formula, symmetry, system, method, distance from gold to the furthest atom in its first coordination sphere [Å], average strain perpendicular to the loading direction [%]
η-AuSn4, Ccce, -0.8% uniaxial strain along [001], r2SCAN meta-GGA, 2.897, 0.256